Compound	Space group	Functional	vib. entropy (50 K) [J/(mol K)]	vib. entropy (100 K) [J/(mol K)]	vib. entropy (200 K) [J/(mol K)]	vib. entropy (298 K) [J/(mol K)]	vib. entropy (600 K) [J/(mol K)]	vib. entropy (1000 K) [J/(mol K)]
CuLa<sub>3</sub>SiSe<sub>7</sub>	P6<sub>3</sub>	r2SCAN+rVV10	58	170	337	446	649	800